First-principles data

[Meep, on r2SCAN] HfTiO (Cmmm): WGP extinction ratio at 365 nm = 24.9 dB, WGP transmission T (λ = 365 nm) = 65 %